Computed values

Formula	Space group	Functional	Remark	Result
CrP4	Cc	r2SCAN meta-GGA	-	elastic stiffness C11 273 GPa; elastic stiffness C12 72.0 GPa; elastic stiffness C13 19.9 GPa; elastic stiffness C22 226 GPa; elastic stiffness C23 6.8 GPa; elastic stiffness C33 211 GPa
Cu8Au3	C2/m	r2SCAN meta-GGA	-	unscreened Drude plasma frequency ħω_p 8.05 eV; lowest bare plasma energy over all polarisations 7.89 eV; −ε′/ε″ (633 nm) 1.1; absorptance averaged over the solar spectrum in the opaque limit 22 %; luminous transmittance T_lum for a 10 nm thin film 39 %; spectral width of the hyperbolic regime 0.00 eV
film of NaCl-type NdS(100) on tetragonal Ba₂HfS₄(001)	-	r2SCAN+rVV10 with HSE06 band edges	this method failed a lab check: a barrier's change between two metals on one substrate; 4f levels left out	Schottky barrier to the conduction band -0.540 eV; Schottky barrier to the valence band 2.16 eV
thallium iron telluride (TlFeTe₂)	C2/c, no. 15	r2SCAN+rVV10	-	largest local moment 3.43 μ_B; μ_0M_s 0.00 T; magnetic energy difference ΔE = E_other − EFM (lowest-energy other order) -309 meV per magnetic atom